Computed values

Within DFT-r2SCAN, Pd3Pt3Al2 in Pmmm, no. 47 is found to have a states at the Fermi level of 0.81 per eV per atom.
CaCo3As2 in C2/m, no. 12 was studied in DFT-r2SCAN, where its states at the Fermi level equals 0.49 per eV per atom.
Ag3Zn12Ga in P4/mmm, no. 123 was studied in DFT-r2SCAN, where its states at the Fermi level equals 0.30 per eV per atom.
La3MgAg4 in P4/mmm, no. 123 was studied in DFT-r2SCAN, where its states at the Fermi level equals 0.91 per eV per atom.
Within DFT-r2SCAN, LaCuZn in P-6m2, no. 187 is found to have a states at the Fermi level of 0.78 per eV per atom.
URhAl in P-62m, no. 189 was studied in DFT-r2SCAN, where its states at the Fermi level equals 0.77 per eV per atom.
Within DFT-r2SCAN, Au2NbVS4 in P-6m2 is found to have a states at the Fermi level of 0.033 per eV per atom.
Ca2MnVO6 in P-1, no. 2 was studied in r2SCAN+U, where its states at the Fermi level equals 0.016 per eV per atom.